Crystal  Space group  Functional  Computed onset–gap separation (E_onset − E_gap) [eV]  Optical absorption edge at 10 μm⁻¹ (direct transitions only) [eV]  Absorption coefficient at 589 nm from direct transitions [per μm]  Photovoltaic efficiency limit of a 0.5 μm film from direct optical transitions [%]
TaOI2  C2/m, monoclinic  r²SCAN+rVV10 shifted to the HSE06 gap  0.51  3.09  0.017  13.7